Crystal  Symmetry  Theory  E_inv (HSE06, negative for inverted bands) [eV]  E_g (HSE06+SOC) [eV]  HSE06 topological band gap [eV]
Bi2Sb2S3  R-3m  HSE06 with spin-orbit coupling  -1.40  0.17  0.00